Calculated properties

formula & space group & system & method & remark & result \\
\hline
tetragonal intermetallic TiAu3Zn2 & P4/mmm & (110) slab, film thickness 10.8 Å & SCAN+rVV10 & doubtful & spin polarisation in the vicinity of the Fermi level 22.89 % \\
cubic intermetallic CeAu2Mg & Fm-3m & - & DFT (LDA) & - & spin polarisation in the vicinity of the Fermi level 46.99 %; maximum site-projected spin moment 0.409 μB \\
trigonal VPt3Se6Te2 & P3m1 & [11-20] axis strained by +2%, remaining dimensions unchanged & SCAN+rVV10 & - & spin polarisation in the vicinity of the Fermi level 42.91 %; maximum site-projected spin moment 1.867 μB \\